{"formula": "arsenic (As)", "sg": "#166", "case": "gap: own, wavelength: 248, period: 100, width: 30, height: 150", "xc": "Meep, on r²SCAN", "WGP extinction ratio at 248 nm [dB]": 34.2, "WGP transmittance at 248 nm [%]": 45}
{"formula": "Ta3Si2N6", "sg": "#166", "xc": "Meep, on r²SCAN+D4", "WGP extinction ratio at 248 nm [dB]": 25.1, "WGP transmittance at 248 nm [%]": 49}
{"formula": "VMoO5F", "sg": "#2", "xc": "Meep, on r²SCAN+U with the gap of HSE06", "WGP extinction ratio at 248 nm [dB]": 45.3, "WGP transmittance at 248 nm [%]": 42}